## hexagonal MgCuAs in P63mc, no. 186
DFT-r2SCAN results
unit-cell volume: 314.1 Å³
number of atoms in the cell: 18

## monoclinic Ba2CeReO6 in C2/m, no. 12
r²SCAN+U results
unit-cell volume (Z = 2): 306.2 Å³

## tetragonal NaPd3H2 in I4/mmm, no. 139
DFT-r2SCAN results
unit-cell volume (12 atoms): 136.9 Å³
volume per atom: 11.41 Å³

## orthorhombic Zn3HfS5 in Pnma, no. 62
r²SCAN+rVV10 results
unit-cell volume: 1447 Å³
number of formula units Z: 8

## tetragonal Zr2WSi2 in P4/mbm, no. 127
DFT-PBEsol results
unit-cell volume (Z = 2): 167.0 Å³

## hexagonal RbFeF4 in P-62m, no. 189
r²SCAN+U results
unit-cell volume: 293.2 Å³
number of atoms in the cell: 18

## trigonal Al3NPAs in P3m1, no. 156
DFT-PBE results
unit-cell volume: 108.2 Å³
number of formula units Z: 1

## tetragonal SnTiO3
DFT-r2SCAN results
unit-cell volume (5 atoms): 66.09 Å³

## CuAu-ordered InGaP2
MACE-MPA-0 (machine-learned potential) results
unit-cell volume: 95.10 Å³
number of formula units Z: 1
volume per atom: 23.77 Å³

## monoclinic Ca3PdZn8 in C2/m, no. 12
r²SCAN+D3(BJ)-ATM results
unit-cell volume (Z = 2): 427.9 Å³
volume per atom: 17.83 Å³

## tetragonal K2PdBr4 in P4/mmm, no. 123
DFT-r2SCAN results
unit-cell volume (7 atoms): 238.4 Å³

## tetragonal RhAl2In in I-4m2, no. 119
DFT-r2SCAN results
unit-cell volume (Z = 2): 128.3 Å³

## rhombohedral MgCd2Zn2Se5 in R3m, no. 160
r²SCAN+D3(BJ)-ATM results
unit-cell volume (hexagonal axes): 764.9 Å³
number of formula units Z: 3
volume per atom: 25.50 Å³

## monoclinic Rb3CeU2Te6 in C2/m, no. 12
r²SCAN+rVV10 results
unit-cell volume (24 atoms): 944.9 Å³
volume per atom: 39.37 Å³

## tetragonal NbAs in I41md, no. 109
DFT-PBEsol results
unit-cell volume: 137.5 Å³
number of formula units Z: 4

## fcc Cu
DFT (LDA) results
unit-cell volume (4 atoms): 43.59 Å³

## LaCuCoP2 in I-4m2
PET-OMat-S (machine-learned potential) results
unit-cell volume (Z = 2): 162.1 Å³

## orthorhombic RuOs3Al12 in Pmm2, no. 25
DFT-HSE06 results
unit-cell volume (Z = 1): 244.3 Å³

## tetragonal CoNi2Si6 in I4/mmm, no. 139
SevenNet-l3i5 (machine-learned potential) results
unit-cell volume (Z = 2): 235.8 Å³

## trigonal GaB5N5Sb in P3m1, no. 156
r²SCAN+rVV10 results
unit-cell volume: 120.7 Å³
number of formula units Z: 1
volume per atom: 10.06 Å³

## monoclinic Ag3Cu3Al2 in Pm, no. 6
DFT (LDA) results
unit-cell volume (8 atoms): 109.6 Å³

## rhombohedral BiI3 in R-3, no. 148
DFT-r2SCAN results
unit-cell volume (hexagonal axes, 24 atoms): 1114 Å³
volume per atom: 46.42 Å³

## monoclinic V2NiCu in P21/m, no. 11
DFT-r2SCAN results
unit-cell volume: 966.4 Å³
number of formula units Z: 20
volume per atom: 12.08 Å³

## LiMn(CO3)2 in P-1
r²SCAN+U results
unit-cell volume (Z = 1): 93.00 Å³

## orthorhombic W2S3Te in Pmc21, no. 26
r²SCAN+rVV10 results
unit-cell volume: 241.1 Å³
number of formula units Z: 2

## Zr8SiGe3 in P422
DFT-r2SCAN results
unit-cell volume (12 atoms): 238.6 Å³

## orthorhombic CuPSe in Pnma, no. 62
DFT-r2SCAN results
unit-cell volume: 232.0 Å³
number of atoms in the cell: 12

## tetragonal KAuC2 in P4/mmm, no. 123
TM results
unit-cell volume: 90.80 Å³
number of atoms in the cell: 4
volume per atom: 22.70 Å³

## monoclinic ordered WSe1.5Te0.5 in C2/m, no. 12
PBE+D3(BJ) results
unit-cell volume (24 atoms): 503.7 Å³

## rhombohedral PbSi5C4Ge2 in R3, no. 146
DFT (LDA) results
unit-cell volume (hexagonal axes): 520.0 Å³
number of atoms in the cell: 36

## BaNb3O6 in P6322
DFT-r2SCAN results
unit-cell volume: 300.4 Å³
number of formula units Z: 2
volume per atom: 15.02 Å³

## rhombohedral Ba2PI in R3m, no. 160
DFT-PBEsol results
unit-cell volume (hexagonal axes, 12 atoms): 464.0 Å³